Computed values

Compound	Symmetry	Functional	Width of the hyperbolic region [eV]	Mean interband ε″ (800–2500 nm)
Y$_3$MgRh$_2$	P4/mmm, No. 123	r2SCAN	0.00	29
LaNi$_3$Cu$_9$	C2/m, No. 12	r2SCAN	0.00	46
Sc$_8$C$_3$NS$_4$	R$\bar{3}$m, No. 166	r2SCAN	0.01	0.20
In$_5$Bi	C2/m, No. 12	r2SCAN	0.00	58
Ca2MgGaN	P4/mmm	r2SCAN	0.26	16
PdPtBi$_6$	R$\bar{3}$, No. 148	r2SCAN+rVV10	0.00	74
SrIrPdGaSn	P4/nmm	r2SCAN	0.00	32
YSc$_5$Cu$_6$	Immm, No. 71	r2SCAN	0.00	27